Ba3Ti2O7 (Fmm2) | r²SCAN | Vzz at the Ti nucleus -2.78 ×10²¹ V/m² | electric field gradient asymmetry η at the titanium nucleus 0.34 | Ti quadrupolar coupling constant CQ (absolute value) 16.6 MHz | highest-frequency Ti NQR line 3.52 MHz
hexagonal IrCa6Sb2 (P-62m) | r2SCAN+rVV10 | ⟨q_Bader⟩(Ca) 1.29 e | ⟨q_Bader⟩(Ir) -3.36 e | ⟨q_Bader⟩(Sb) -2.19 e
Fm-3m YN(100) on P4/mmm K2PtCl4(001) | r2SCAN+rVV10 with HSE06 band edges | hole barrier from YN into K2PtCl4 2.00 eV | electron barrier from K2PtCl4 into YN -0.00317 eV
C4H14CdCl4N2 (P21/c) | r2SCAN+rVV10 | bandgap pressure coefficient αP 39.1 meV/GPa | computed volumetric deformation potential of the energy gap -0.95 eV | computed volume deformation potential of the minimum direct band gap -1.25 eV | B 24.4 GPa
orthorhombic SnAg2BaSe4 (Ama2) | r2SCAN+rVV10 | hole effective mass along the a axis 0.41 mₑ | c-axis hole mass mh,c 2.5 mₑ | hole eff. mass (b direction) 2.6 mₑ
tetragonal CoFe2 (I4/mmm) | r2SCAN+DMFT at 600 K with a fixed double counting, paramagnetic | DMFT bandgap Eg in the PM phase 0.0 eV | largest DMFT instantaneous on-site magnetic moment (z component) 2.48 Bohr magnetons | maximum persistent local moment μ_loc (one Cartesian component, paramagnetic DMFT) 2.05 Bohr magnetons
monoclinic TaSr2N3 (C2/c), C_N, 4e site at (0, 0.58, 0.25), most favorable growth conditions for the defect | r2SCAN with HSE06 band edges (remark: further charges may be stable) | midgap formation energy 0.94 eV
tetragonal VAmSrO4 (I4mm) | r2SCAN+U | bandwidth of hyperbolic dispersion 0.12 eV | mean imaginary dielectric constant ε₂ due to interband transitions at wavelengths of 800 to 2500 nm 7.7
zincblende Si0.5Ge0.5 (F-43m), C_Si–V_Ge, alloy with ordered site occupancy | r²SCAN (remark: C_Si–v_Ge(0) can rearrange into a lower defect) | E(d = 4.6 Å) − E(nearest pair) for q = 0 (lowest found) 0.22 eV
ScPtZn (Cmcm), neutral Pt interstitial, 36-atom cell, from the pure elements | vdW-DF2 (remark: doubtful: it includes the strain energy of another functional's geometry) | energy of formation 1.82 eV
triclinic Nb2Sn4Hf2O13 (P1) | r2SCANh | magnetic moment 0.00 μB/atom
monoclinic Mn6Mo2NbSi3 (C2/m) | AM05 (remark: doubtful: it includes the strain energy of another functional's geometry) | enthalpy of formation -0.38 eV per atom